First-principles data

Q: What does r2SCAN give for LaYAg2 (P4/mmm)?
A: The electrons per atom (filled shells, Ag 4d) is 9.7 and the band centre from the Fermi level (filled shells, Ag 4d) is -5.13 eV.

Task: estimate the r2SCAN result for monoclinic RbLiNd2Mo4O16 (C2/c).
Answer: electrons per atom (filled shells, Rb 4p) 6.0, band centre from the valence band top (filled shells, Rb 4p) -7.54 eV, electrons per atom (filled shells, Nd 5d) 1.1, band centre from the valence band top (filled shells, Nd 5d) -2.97 eV, electrons per atom (filled shells, Mo 4d) 3.4 and band centre from the valence band top (filled shells, Mo 4d) -3.78 eV

Q: What does r2SCAN give for monoclinic boron carbide (B4C) (Cm)?
A: The electrons per atom (filled shells, B 2p) is 2.2, the electrons per atom (filled shells, C 2p) is 3.3 and the band centre from the valence band top (filled shells, C 2p) is -4.72 eV.

Task: estimate the r2SCAN result for hexagonal Y3CuGeSe7 (P6_3).
Answer: electrons per atom (filled shells, Se 4p) 4.6 and band centre from the valence band top (filled shells, Se 4p) -2.60 eV

Task: estimate the r2SCAN+rVV10 result for Sb4Te3 (R-3m).
Answer: electrons per atom (filled shells, Te 5p) 4.2 and band centre from the Fermi level (filled shells, Te 5p) -3.33 eV

Q: What does r2SCAN give for cubic BaLaRh4 (F-43m)?
A: The electrons per atom (filled shells, Ba 5p) is 5.8, the band centre from the Fermi level (filled shells, Ba 5p) is -12.86 eV, the electrons per atom (filled shells, La 5d) is 2.3, the band centre from the Fermi level (filled shells, La 5d) is -2.33 eV, the electrons per atom (filled shells, La 4f) is 0.3 and the band centre from the Fermi level (filled shells, La 4f) is -1.44 eV.

Q: What does r2SCAN+U+rVV10 give for triclinic MnInF3 (P-1)?
A: The electrons per atom (filled shells, Mn 3d) is 5.1, the band centre from the valence band top (filled shells, Mn 3d) is -3.36 eV, the electrons per atom (filled shells, In 5s) is 1.6, the band centre from the valence band top (filled shells, In 5s) is -2.73 eV, the electrons per atom (filled shells, In 5p) is 0.7 and the band centre from the valence band top (filled shells, In 5p) is -4.17 eV.

Task: estimate the r2SCAN result for cubic Ti3ZnC (Pm-3m).
Answer: electrons per atom (filled shells, Ti 3d) 2.9, band centre from the Fermi level (filled shells, Ti 3d) -1.99 eV, electrons per atom (filled shells, Zn 3d) 9.9, band centre from the Fermi level (filled shells, Zn 3d) -6.91 eV, electrons per atom (filled shells, C 2p) 3.5 and band centre from the Fermi level (filled shells, C 2p) -3.76 eV

Task: estimate the r2SCAN result for tetragonal Rh2GaAl (P4/mmm).
Answer: electrons per atom (filled shells, Al 3p) 2.0 and band centre from the Fermi level (filled shells, Al 3p) -5.00 eV

Task: estimate the r2SCAN result for monoclinic La8RuRh2 (C2/m).
Answer: electrons per atom (filled shells, Rh 4d) 8.3 and band centre from the Fermi level (filled shells, Rh 4d) -2.86 eV

Q: What does r2SCAN+rVV10 give for Y2InAs (Cmcm)?
A: The electrons per atom (filled shells, Y 4d) is 1.9, the electrons per atom (filled shells, In 5s) is 1.1, the band centre from the Fermi level (filled shells, In 5s) is -5.74 eV, the electrons per atom (filled shells, In 5p) is 2.4, the band centre from the Fermi level (filled shells, In 5p) is -1.92 eV and the electrons per atom (filled shells, As 4s) is 1.5.

Task: estimate the r2SCAN+rVV10 result for α-NaFeO2-type potassium bismuth sulfide.
Answer: electrons per atom (filled shells, K 3p) 6.0, band centre from the valence band top (filled shells, K 3p) -12.93 eV, electrons per atom (filled shells, Bi 6s) 2.0, band centre from the valence band top (filled shells, Bi 6s) -9.41 eV, electrons per atom (filled shells, Bi 6p) 2.1 and electrons per atom (filled shells, S 3p) 4.9

Q: What does r2SCAN+U give for NaTl2UCl6 (C2/m)?
A: The electrons per atom (filled shells, Tl 6s) is 2.0, the band centre from the valence band top (filled shells, Tl 6s) is -5.52 eV, the electrons per atom (filled shells, Tl 6p) is 0.6, the electrons per atom (filled shells, U 6d) is 1.7, the electrons per atom (filled shells, U 5f) is 3.2 and the band centre from the valence band top (filled shells, U 5f) is -0.10 eV.

Task: estimate the r2SCAN+rVV10 result for rhombohedral MgZnTeSe (R3m).
Answer: electrons per atom (filled shells, Se 4p) 5.4 and band centre from the valence band top (filled shells, Se 4p) -2.61 eV

Task: estimate the r2SCAN result for Hf6MnGe2 (P-62m).
Answer: electrons per atom (filled shells, Hf 5d) 3.1, band centre from the Fermi level (filled shells, Hf 5d) -1.79 eV, electrons per atom (filled shells, Mn 3d) 5.8, band centre from the Fermi level (filled shells, Mn 3d) -2.30 eV, electrons per atom (filled shells, Ge 4s) 1.3 and band centre from the Fermi level (filled shells, Ge 4s) -9.00 eV

Task: estimate the r2SCAN result for tetragonal LaTaRu2 (P4/mmm).
Answer: electrons per atom (filled shells, La 5d) 2.3, band centre from the Fermi level (filled shells, La 5d) -2.14 eV, electrons per atom (filled shells, La 4f) 0.3, band centre from the Fermi level (filled shells, La 4f) -1.38 eV, electrons per atom (filled shells, Ta 5d) 3.6 and band centre from the Fermi level (filled shells, Ta 5d) -3.27 eV

Q: What does r2SCAN+U+rVV10 give for trigonal RbSrVBr6 (P-31c)?
A: The electrons per atom (filled shells, Rb 4p) is 6.0, the band centre from the valence band top (filled shells, Rb 4p) is -9.30 eV, the electrons per atom (filled shells, V 3d) is 3.4, the band centre from the valence band top (filled shells, V 3d) is -1.56 eV, the electrons per atom (filled shells, Br 4p) is 5.6 and the band centre from the valence band top (filled shells, Br 4p) is -1.56 eV.

Task: estimate the r2SCAN result for Sr3NbO6 (P21/c).
Answer: electrons per atom (filled shells, Nb 4d) 2.5, band centre from the Fermi level (filled shells, Nb 4d) -3.04 eV, electrons per atom (filled shells, O 2p) 5.1 and band centre from the Fermi level (filled shells, O 2p) -1.50 eV

Q: What does r2SCAN give for tetragonal Ti2Co5GaB2 (P4/mbm)?
A: The electrons per atom (filled shells, Ti 3d) is 2.8, the band centre from the Fermi level (filled shells, Ti 3d) is -2.70 eV, the electrons per atom (filled shells, Co 3d) is 7.9, the band centre from the Fermi level (filled shells, Co 3d) is -2.46 eV, the electrons per atom (filled shells, Ga 4s) is 1.2 and the band centre from the Fermi level (filled shells, Ga 4s) is -7.74 eV.

Task: estimate the r2SCAN result for orthorhombic Ca3Pd2Ge3 (Cmcm).
Answer: electrons per atom (filled shells, Pd 4d) 9.4, band centre from the Fermi level (filled shells, Pd 4d) -3.27 eV, electrons per atom (filled shells, Ge 4s) 1.6, band centre from the Fermi level (filled shells, Ge 4s) -8.31 eV, electrons per atom (filled shells, Ge 4p) 3.4 and band centre from the Fermi level (filled shells, Ge 4p) -2.26 eV

Q: What does r2SCAN give for tetragonal Ti2AlSi2 (P4/mbm)?
A: The electrons per atom (filled shells, Ti 3d) is 3.1, the band centre from the Fermi level (filled shells, Ti 3d) is -2.01 eV, the electrons per atom (filled shells, Al 3p) is 2.3, the band centre from the Fermi level (filled shells, Al 3p) is -4.45 eV, the electrons per atom (filled shells, Si 3p) is 3.0 and the band centre from the Fermi level (filled shells, Si 3p) is -4.03 eV.

Task: estimate the r2SCAN result for beta′-Mg9Si5.
Answer: electrons per atom (filled shells, Si 3p) 4.3 and band centre from the valence band top (filled shells, Si 3p) -2.72 eV

Q: What does r2SCAN give for tetragonal Ru2GaB2 (I4/mmm)?
A: The electrons per atom (filled shells, Ru 4d) is 7.3, the band centre from the Fermi level (filled shells, Ru 4d) is -2.68 eV, the electrons per atom (filled shells, Ga 4s) is 1.0, the band centre from the Fermi level (filled shells, Ga 4s) is -7.18 eV, the electrons per atom (filled shells, Ga 4p) is 2.1 and the band centre from the Fermi level (filled shells, Ga 4p) is -3.64 eV.

Task: estimate the r2SCAN result for tetragonal ThCu2Si2 (I4/mmm).
Answer: electrons per atom (filled shells, Si 3p) 3.1 and band centre from the Fermi level (filled shells, Si 3p) -3.84 eV

Task: estimate the r2SCAN+rVV10 result for Th(C2O4)2·2H2O (C2/c).
Answer: electrons per atom (filled shells, C 2p) 1.9, band centre from the valence band top (filled shells, C 2p) -6.34 eV, electrons per atom (filled shells, O 2p) 4.7 and band centre from the valence band top (filled shells, O 2p) -3.30 eV

Task: estimate the r2SCAN result for tetragonal Sm2Bi2Ti3O12 (I4/mmm).
Answer: electrons per atom (filled shells, Ti 3d) 2.0, band centre from the valence band top (filled shells, Ti 3d) -3.41 eV, electrons per atom (filled shells, O 2p) 4.9 and band centre from the valence band top (filled shells, O 2p) -2.49 eV

Task: estimate the r2SCAN+rVV10 result for monoclinic C15H15NO (P2_1).
Answer: electrons per atom (filled shells, C 2p) 2.8, band centre from the valence band top (filled shells, C 2p) -4.05 eV, electrons per atom (filled shells, H 1s) 0.7, band centre from the valence band top (filled shells, H 1s) -5.40 eV, electrons per atom (filled shells, O 2p) 4.7 and band centre from the valence band top (filled shells, O 2p) -3.07 eV

Q: What does r2SCAN give for U2Ir2Sn (P4/mbm)?
A: The electrons per atom (filled shells, U 6d) is 2.8, the band centre from the Fermi level (filled shells, U 6d) is -3.33 eV, the electrons per atom (filled shells, U 5f) is 2.9, the band centre from the Fermi level (filled shells, U 5f) is -0.99 eV, the electrons per atom (filled shells, Ir 5d) is 7.8 and the band centre from the Fermi level (filled shells, Ir 5d) is -3.16 eV.

Q: What does r2SCAN+rVV10 give for monoclinic RbCuTiTe2Se (P2_1/m)?
A: The electrons per atom (filled shells, Te 5s) is 1.8, the band centre from the Fermi level (filled shells, Te 5s) is -11.52 eV, the electrons per atom (filled shells, Te 5p) is 4.7, the band centre from the Fermi level (filled shells, Te 5p) is -3.02 eV, the electrons per atom (filled shells, Se 4p) is 4.7 and the band centre from the Fermi level (filled shells, Se 4p) is -3.45 eV.

Task: estimate the r2SCAN+rVV10 result for triclinic C12H34N2Nd2O26P4 (P-1).
Answer: electrons per atom (filled shells, C 2p) 2.7, band centre from the valence band top (filled shells, C 2p) -4.86 eV, electrons per atom (filled shells, P 3p) 1.3, band centre from the valence band top (filled shells, P 3p) -5.07 eV, electrons per atom (filled shells, O 2p) 4.9 and band centre from the valence band top (filled shells, O 2p) -3.02 eV

Q: What does r2SCAN give for apatite-type NaSr3Gd(PO4)3F?
A: The electrons per atom (filled shells, Gd 5d) is 1.1, the band centre from the valence band top (filled shells, Gd 5d) is -2.97 eV, the electrons per atom (filled shells, Gd 4f) is 7.1, the band centre from the valence band top (filled shells, Gd 4f) is -2.21 eV, the electrons per atom (filled shells, P 3p) is 1.0 and the band centre from the valence band top (filled shells, P 3p) is -4.54 eV.

Q: What does r2SCAN give for tetragonal Ir5Zn2SiB2 (P4/mbm)?
A: The electrons per atom (filled shells, Ir 5d) is 8.1, the band centre from the Fermi level (filled shells, Ir 5d) is -3.84 eV, the electrons per atom (filled shells, Zn 3d) is 10, the band centre from the Fermi level (filled shells, Zn 3d) is -7.67 eV, the electrons per atom (filled shells, Si 3p) is 2.8 and the band centre from the Fermi level (filled shells, Si 3p) is -5.69 eV.